Simulation summary

In<sub>3</sub>Al<sub>3</sub>Mg<sub>2</sub> in No. 21 by hybrid DFT (HSE06) -> cell volume 337.0 Å³, number of atoms in the cell 16, volume per atom 21.06 Å³
Sm2MgZrO6 in P21/c by hybrid DFT (HSE06) -> unit-cell volume 251.6 Å³, number of formula units Z 2, volume per atom 12.58 Å³
Pb<sub>2</sub>SSe in No. 38 by DFT (LDA) -> cell volume V 202.5 Å³, number of formula units Z 2, volume per atom 25.31 Å³
CoRu<sub>5</sub>Mn<sub>2</sub> in No. 156 by SevenNet-l3i5 (machine-learned potential) -> unit-cell volume 110.7 Å³, number of atoms in the cell 8, volume per atom 13.84 Å³
Cu<sub>4</sub>ZrBa in No. 191 by DFT (PBE) -> unit cell volume 122.3 Å³, number of atoms in the cell 6
MoRu2H3 in P3m1 by DFT (r2SCAN) -> cell volume (Z = 2) 97.32 Å³
monoclinic TiO by DFT (r2SCAN) -> volume of the conventional unit cell (Z = 10) 214.0 Å³
AlIn<sub>3</sub>P<sub>2</sub>Sb<sub>2</sub> in No. 8 by WC -> volume of the unit cell 458.3 Å³, number of atoms in the cell 16
AlIn<sub>2</sub>P<sub>3</sub> in No. 44 by DFT (PBEsol) -> unit cell volume (12 atoms) 283.0 Å³, volume per atom 23.58 Å³
Hf<sub>2</sub>PS<sub>2</sub> in No. 166 by HSE06+D3(BJ) -> unit-cell volume (hexagonal axes, 15 atoms) 291.1 Å³
Bi<sub>2</sub>CaBa<sub>2</sub> in No. 164 by hybrid DFT (HSE06) -> volume of the unit cell 216.0 Å³, number of formula units Z 1, volume per atom 43.19 Å³
Pt<sub>4</sub>SeS<sub>3</sub> in No. 121 by DFT (PBEsol) -> conventional cell volume (16 atoms) 304.5 Å³, volume per atom 19.03 Å³